Calculated properties

quadruple perovskite NaCu3Ru4O12 was studied in the RPA on formation and cohesion (on r2SCAN's orbitals), where its RPA cohesive energy equals 4.32 eV per atom and its E_f (RPA) equals -1.00 eV per atom.